First-principles data

In0.66Ga0.22Si0.12Ox glass was studied in r2SCAN+rVV10 (remark: a learned potential made the glass), where its dens. equals 6.029 g/cm^3, its elastic modulus (E) equals 104.197 GPa, its mean cation coordination number equals 5.244, its mean bond length ⟨d⟩ equals 2.061 Å and its formation energy per atom equals -1.988 eV per atom.
Within r2SCAN+U, CoAlF5 (C2/m) is found to have a crystallographic density Dx of 3.69 g/cm^3.
Mn3GeN (Cmcm) was studied in r2SCAN meta-GGA, where its crystallographic density Dx equals 6.49 g/cm^3.
Within r2SCAN+rVV10, B0.44Al0.33Ge0.23Ox glass (remark: a learned potential made the glass) is found to have a dens. of 2.886 g/cm^3, an elastic modulus (E) of 64.420 GPa, a mean cation coordination number of 3.795, a mean bond length ⟨d⟩ of 1.638 Å and a formation energy per atom of -2.495 eV per atom.
Li3Ni5O10 (P1) was studied in r2SCAN+U, where its crystallographic density Dx equals 4.76 g/cm^3 and its E_hull (compound itself excluded from the hull) equals 40 meV atom⁻¹.
Within r2SCAN meta-GGA, KMg2BO3Br2 (R32) is found to have a crystallographic density Dx of 2.443 g/cm^3, a mean nearest-neighbour distance of 1.969 Å, a unit-cell parameter a of 4.957 Å, a c-axis lattice parameter of 29.35 Å and a mean interatomic distance between magnesium and its 3 nearest neighbouring atoms of 1.949 Å.
Pd8CuNiIn6 (I4/mmm) was studied in r2SCAN meta-GGA, where its crystallographic density Dx equals 10.56 g/cm^3, its mean nearest-neighbour distance equals 2.748 Å, its unit-cell parameter a equals 4.570 Å, its c-axis lattice parameter equals 25.04 Å and its average distance from the Ni site to its 14 nearest neighbors equals 2.859 Å.
Within r2SCAN meta-GGA, Ag2Ga2TeS3 (C2) is found to have a crystallographic density Dx of 5.10 g/cm^3, an E_hull (compound itself excluded from the hull) of 25 meV atom⁻¹ and an E_coh of 3.34 eV per atom.
Within r2SCAN+rVV10, Zr0.54La0.25Si0.21Ox glass (remark: a learned potential made the glass) is found to have a dens. of 5.082 g/cm^3, an elastic modulus (E) of 100.167 GPa, a mean cation coordination number of 6.096, a mean bond length ⟨d⟩ of 2.179 Å and a formation energy per atom of -3.553 eV per atom.
Cu2RuO3 (P-1) was studied in r2SCAN meta-GGA, where its crystallographic density Dx equals 6.73 g/cm^3, its E_hull (compound itself excluded from the hull) equals 72 meV atom⁻¹, its E_coh equals 4.55 eV per atom and its total density of states (TDOS) at EF equals 0.09 per eV per atom.
Within r2SCAN+rVV10, AuInTe2 (P42/mbc) is found to have a crystallographic density Dx of 7.77 g/cm^3, an E_hull (compound itself excluded from the hull) of 75 meV atom⁻¹ and an E_coh of 3.07 eV per atom.
Within r2SCAN meta-GGA, NaAgLi2ZrO4 (Cm) is found to have a crystallographic density Dx of 4.528 g/cm^3, a mean nearest-neighbour distance of 2.042 Å, a unit-cell parameter a of 11.05 Å, a unit-cell parameter b of 3.234 Å, a c-axis lattice parameter of 7.711 Å and a conventional-cell β of 127.0 °.
Within r2SCAN meta-GGA, K4CdAsP (I4mm) is found to have a crystallographic density Dx of 2.62 g/cm^3, an E_hull (compound itself excluded from the hull) of 103 meV atom⁻¹ and an E_coh of 1.94 eV per atom.
Within HSE06 hybrid DFT, TaNbW2S8 (Pmm2) is found to have a crystallographic density Dx of 6.03 g/cm^3 and an E_hull (compound itself excluded from the hull) of 30 meV atom⁻¹.
Sr2ScRuO6 (P-1) was studied in r2SCAN meta-GGA, where its crystallographic density Dx equals 5.48 g/cm^3, its E_hull (compound itself excluded from the hull) equals -70 meV atom⁻¹ and its E_coh equals 5.87 eV per atom.
Within r2SCAN meta-GGA, Mn3CuPo4 (I-42m) is found to have a crystallographic density Dx of 6.74 g/cm^3, an E_hull (compound itself excluded from the hull) of 130 meV atom⁻¹, an E_coh of 2.94 eV per atom and a total density of states (TDOS) at EF of 0.31 per eV per atom.